First-principles data

AgIn3As2S2 (P-4m2) was studied in r²SCAN+rVV10, where its volume of the unit cell (8 atoms) equals 209.2 Å³.